Computed values

La2CdSi2 in Immm, orthorhombic by GGA-PBEsol => conventional cell volume (10 atoms) 238.5 Å³, volume per atom 23.85 Å³